Computed values

[r2SCAN] Ge4 Mg1 Rh3 Y2 in P-4m2, No. 115: average atomic basin volume of yttrium from Bader analysis = 15.9 Å3, average atomic basin volume of magnesium from Bader analysis = 5.8 Å3, average atomic basin volume of rhodium from Bader analysis = 21.9 Å3, average atomic basin volume of germanium from Bader analysis = 19.7 Å3
[r2SCAN+rVV10] Al2 Ca1 Te4 in P4/nbm, No. 125: maximum phonon frequency = 373 cm^-1, average phonon frequency = 152 cm^-1, Debye temperature ΘD based on the mean phonon frequency ⟨ω⟩ = 292 K, max. phononic bandgap width = 108 cm^-1, E_ZPE = 28.3 meV per atom, constant-volume specific heat capacity at 298 K = 0.272 J/(g K)
[r2SCAN] Au5 Bi4 Pd1 in I4, No. 79: plasma frequency = 5.13 eV, rms band velocity at the Fermi level = 7.30 ×10⁵ m/s, figure of merit ρ0λ = 14.5 ×10⁻¹⁶ Ω m², minimum unscreened plasma frequency = 4.61 eV, highest plasma frequency ωp in any direction = 6.05 eV, ρλ product along the best axis = 10.7 ×10⁻¹⁶ Ω m²
[r2SCAN+rVV10] Bi2 Pb5 S6 Se2 in P-3m1, No. 164: E_hull = 4 meV per atom, cohesive energy (E_coh) = 3.56 eV per atom, crystallographic density Dx = 7.45 g/cc, formation energy E_f calculated with spin–orbit coupling (SOC) = -0.481 eV per atom
[HSE06] Cu1 Li5 O2 Te1 in P4/mmm, No. 123: computed Eg (direct) = 2.211 eV
[r2SCAN] Rb2PdAsP in P21/m, +2.4% biaxial strain in the (001) plane: computed Eg (direct) = 1.373 eV
[r2SCAN] As4 Ca2 Cu1 Ni3 in P-4m2, No. 115: Bader partial charge averaged over Ca sites = 1.42 e, Bader partial charge averaged over Ni sites = -0.13 e, Bader partial charge averaged over Cu sites = 0.09 e, Bader partial charge averaged over As sites = -0.63 e
[r2SCAN with HSE06 band edges] platinum(II) sulfide in P42/m, No. 84, vanadium replacing Pt, Wyckoff 2c, x = 0, y = 0.5, z = 0, in the chemical potential limit that most favors the defect (remark: further charges may be stable): formation energy at the VBM for charge state +3 = 0.84 eV, formation energy at the VBM for charge state +1 = 0.33 eV
[r2SCAN + SOC] S5 Se1 Sr6 in C2/m, No. 12, holes: maximum S²σ/τ at room temperature for abs(S) ≥ 100 μV/K = 7.3 ×10¹⁰ W/(m K² s)
[r2SCAN] O6 Rh1 Sc3 in R-3, No. 148: maximum phonon frequency = 709 cm^-1, maximum ωLO(Γ) = 709 cm^-1, average phonon frequency = 380 cm^-1, Debye temperature ΘD based on the mean phonon frequency ⟨ω⟩ = 728 K, max. phononic bandgap width = 0 cm^-1, E_ZPE = 70.6 meV per atom
[r2SCAN] full-Heusler Co2FeAl, dilute Ag dopant (remark: it replaces Co): enthalpy of dissolution per solute atom at saturation = 1.02 eV, ΔV = 10.8 Å³ per solute atom
[r2SCAN+U shifted to the HSE06 gap] GdCo2CmO6 in Pmc21, No. 26: long-wavelength index of refraction = 2.42, high-frequency dielectric constant = 5.86, refractive index n (λ = 589 nm) = 2.56, optical anisotropy Δn in the long-wavelength limit = 0.023, refractive-index anisotropy at 589 nm = 0.034, E_onset (direct absorption, α = 1/μm) = 2.89 eV
[HSE06] pucherite (bismuth vanadate), (011) facet, top layer BiO (out of BiVO2), then O, VO (out of BiVO2) and O, from the bulk band edges: E_vac − E_CBM = 3.55 eV
[r2SCAN] In3 Pt1 Zr12 in P4/mmm, No. 123: plasma frequency = 2.65 eV, rms band velocity at the Fermi level = 2.35 ×10⁵ m/s, figure of merit ρ0λ = 18.3 ×10⁻¹⁶ Ω m², minimum unscreened plasma frequency = 2.22 eV, highest plasma frequency ωp in any direction = 2.84 eV, ρλ product along the best axis = 15.9 ×10⁻¹⁶ Ω m²
[r2SCAN] Ca3La2 in R-3m, at 2 GPa: a-axis lattice constant = 3.737 Å, lattice parameter c = 46.55 Å, crystallographic density Dx = 3.521 g/cc, mean NN distance = 3.675 Å, distance from calcium to the closest atom in its first coordination shell = 3.737 Å, largest Ca–ligand distance in the first coordination shell = 3.839 Å
[PBEsol] Co1 Pd2 Te2 in Ibam, No. 72: G = 46 GPa, elastic modulus = 122 GPa
[r2SCAN+rVV10] Br2 La2 P1 in P-3m1, No. 164: lattice strain on going from bulk to free-standing monolayer = 0.0 %, d_interlayer (bulk) = 10.04 Å, nearest atom-pair distance across the interlayer gap = 3.90 Å
[HSE06 + SOC] junction between Ge and In0.0625Al0.125Ga0.8125P0.875Sb0.125, strained to Ge (110) (remark: this method failed a lab check: barrier for electrons): conduction band discontinuity ΔEc (positive if higher in In0.0625Al0.125Ga0.8125P0.875Sb0.125) = 0.297 eV
[r2SCAN+rVV10 shifted to the HSE06 gap] Cs1 I4 In1 Sn1 in I4mm, No. 107: n(E ⊥ c) at 589 nm = 2.70, refractive index for 589 nm light polarised parallel to the c-axis = 2.60
[r2SCAN+rVV10] Ga3 S7 in Pc, No. 7: crystallographic density Dx = 3.12 g/cc, energy relative to the most stable decomposition products = 31 meV per atom, cohesive energy (E_coh) = 3.64 eV per atom
[r2SCAN+rVV10] cubic CsF(100)/cubic SrZrO3(100) junction: W_sep = 1.57 J m-2, closest atomic contact across the interface = 2.22 Å, interface dipole barrier = -1.47 eV
[r2SCAN] LaNi5Ge2 in Immm: elastic modulus c44 = 27.8 GPa, elastic modulus c55 = 74.5 GPa, elastic modulus c66 = 38.3 GPa
[r2SCAN + SOC] Li5Pt2H9 in I4/mcm, holes (remark: The undoped crystal's own electrons and holes change the coefficient by 10 μV/K or more up to 10¹⁹ per cm³ at 300 K, up to 10²⁰ at 600 K and up to 10²⁰ at 900 K, and the second set's often at heavier doping and lower temperature too. Those values, of which some even have their sign reversed, hang on the gap, and on giving electrons and holes the same relaxation time. r2SCAN usually makes a gap too narrow. HSE06 gives these bands a gap of 0.78 eV): thermoelectric power at 900 K and a carrier density of 1e+18 cm⁻³ = -104 μV/K, thermoelectric power at 900 K and a carrier density of 1e+19 cm⁻³ = -82 μV/K, thermoelectric power at 900 K and a carrier density of 1e+20 cm⁻³ = 127 μV/K, thermoelectric power at 900 K and a carrier density of 1e+21 cm⁻³ = 102 μV/K
[HSE06] Hf2 Si2 W1 in P4/mbm, No. 127: K0 = 193 GPa
[r2SCAN] As1 Ca1 O6 Pd1 in P312, No. 149 (remark: may be too low, without LO-TO splitting): maximum phonon frequency = 699 cm^-1
[MACE-MPA-0 (machine-learned potential)] ordered In0.25Al0.75As in P-43m, No. 215: cell volume per atom = 24.8 Å³ per atom
[r2SCAN+rVV10] Ca1 Ce1 Rb2 S4 in P2/m, No. 10: electron effective mass along b = 12 m_0
[r2SCAN] Y3Zn9Ge2 in Immm: bulk resistivity times mean free path along the axis where the product is largest = 26.4 ×10⁻¹⁶ Ω m²
[r2SCAN] YCo2Ge2 in I4/mmm: Y 4d electron count per atom (filled states) = 2.1, occupied Y 4d band center relative to the Fermi level = -2.80 eV, Co 3d electron count per atom (filled states) = 8.0, occupied Co 3d band center relative to the Fermi level = -1.92 eV, Ge 4s electron count per atom (filled states) = 1.4, occupied Ge 4s band center relative to the Fermi level = -9.43 eV
[r2SCAN] C3 Ta1 V5 in C2/m, No. 12: CIELAB lightness L* = 78, a* value = -2, CIE b* = 1, CIELAB chroma = 2
[r2SCAN] Al2 Ga1 Zn2 in C2/m, No. 12: Zn 3d partial density of states at the Fermi level per eV per Zn atom = 0.014, Ga 4s partial density of states at the Fermi level per eV per Ga atom = 0.11, Ga 4p partial density of states at the Fermi level per eV per Ga atom = 0.34, Al 3p partial density of states at the Fermi level per eV per Al atom = 0.29
[r2SCAN] Ga8 Ni1 Sc2 in P4/mmm, No. 123: hyperbolic spectral bandwidth Δ(ħω) = 0.00 eV, absorptive part ε2 of the interband dielectric function averaged from 800 to 2500 nm = 37